Crystal  Space group  Functional  Remark  Result
SbTe  P-3m1  PBEsol  -  unit cell volume (Z = 6) 373.0 Å³
SnZrS2Se2  P-3m1  r²SCAN+D3(BJ)  -  unit cell volume (12 atoms) 292.0 Å³
L10 RhV  -  MS-B86bl  -  unit cell volume (2 atoms) 26.89 Å³
LaZn3Si  Fmm2  N12  -  unit cell volume (20 atoms) 363.8 Å³
Ni2GeSi  P4/mmm  LDA  doubtful: it relaxed to a cell whose proportions differ from the given one's by over 8%  unit cell volume 46.79 Å³; number of atoms in the cell 4
Hg2WO4 (mercurous tungstate)  C2/c  r2SCAN  -  unit cell volume (Z = 4) 458.9 Å³
HfTe5  Cmcm  MACE-MPA-0+D3(BJ) (machine-learned potential)  -  unit cell volume 778.5 Å³; number of formula units Z 4; volume per atom 32.44 Å³
Na2HgSnSe4  I-4  PBEsol  -  unit cell volume (16 atoms) 486.6 Å³
rutile manganese(II) fluoride  -  MACE-MPA-0 (machine-learned potential)  -  unit cell volume 83.63 Å³; number of formula units Z 2
YRhPt  Imma  r²SCAN+SOC  -  unit cell volume (Z = 4) 216.8 Å³; volume per atom 18.06 Å³
AuNa2KSe2  Pnnm  SevenNet-l3i5 (machine-learned potential)  -  unit cell volume (Z = 2) 340.1 Å³
AgMoAsS  Pmn2_1  r²SCAN+rVV10  -  unit cell volume (Z = 2) 148.6 Å³
Ga3PdLa  I4mm  MACE-MPA-0 (machine-learned potential)  -  unit cell volume 205.4 Å³; number of atoms in the cell 10
Mo (molybdenum)  I4/mmm  LDA  -  unit cell volume 30.88 Å³; number of atoms in the cell 2
La4Si3  C2/c  r2SCAN  -  unit cell volume 804.2 Å³; number of atoms in the cell 28
Hf5Ti2C7  R3m  HSE06  -  unit cell volume (hexagonal axes) 628.1 Å³; number of atoms in the cell 42
Pt3PdZr2Si4  C222  r2SCAN  -  unit cell volume (Z = 2) 319.9 Å³; volume per atom 15.99 Å³
HgTl2Se2  C2/m  r²SCAN+rVV10  -  unit cell volume (Z = 2) 310.3 Å³
Sn3Ca4Sr3N2  Cmmm  r2SCAN  -  unit cell volume 630.5 Å³; number of formula units Z 2
CuDyOSe  P4/nmm  PET-OMat-S (machine-learned potential)  not the ground state  unit cell volume 132.2 Å³; number of atoms in the cell 8; volume per atom 16.52 Å³
C14 Cr2Ti  P6_3/mmc  LAK  -  unit cell volume 189.0 Å³; number of atoms in the cell 12
Ti2MoAu  P4/mmm  HSEsol  -  unit cell volume 63.07 Å³; number of formula units Z 1
Ag4Pt5  I4/mmm  PBEsol  -  unit cell volume 280.4 Å³; number of atoms in the cell 18
Sn2PbTe3  Immm  PET-OMAD-S (machine-learned potential)  -  unit cell volume 381.6 Å³; number of formula units Z 2